DFT results

orthorhombic RuPdZn2 in Pmm2 was studied in PET-MAD-S 1.6 (machine-learned potential), where its volume of the unit cell equals 55.53 Å³ and its number of formula units Z equals 1. rhombohedral BaOsF6 in R-3 was studied in HISS, where its cell volume (hexagonal axes) equals 354.5 Å³ and its number of atoms in the cell equals 24. Within r²SCAN, orthorhombic SnP4O12 in Pbcn is found to have a conventional cell volume (68 atoms) of 956.1 Å³. Within PET-MAD-S 1.6 (machine-learned potential), cubic ScPb2TaS6 in Fm-3m is found to have a cell volume V of 929.9 Å³, a number of atoms in the cell of 40 and a volume per atom of 23.25 Å³. Au4SnSb in P4mm was studied in r²SCAN, where its cell volume V equals 125.0 Å³ and its number of atoms in the cell equals 6. Within r²SCAN, rhombohedral RuCu3Al3 in R3m is found to have a cell volume V (hexagonal axes, 21 atoms) of 282.7 Å³. Within r²SCAN-L, tetragonal HfWSi in P4/nmm is found to have a volume of the conventional unit cell (Z = 2) of 101.1 Å³ and a volume per atom of 16.86 Å³. monoclinic MgMn2Au8 in C2/m was studied in r²SCAN, where its conventional cell volume equals 374.9 Å³ and its number of atoms in the cell equals 22.